Computed values

monoclinic Au2 Ba8 Ni1 in C2/m by r2SCAN+rVV10 → field gradient Vzz (Ni) 2.08 ×10²¹ V/m², field gradient's asymmetry (Ni) 0.42, quadrupole coupling size (Ni) 8.13 MHz, highest NQR line (Ni) 4.18 MHz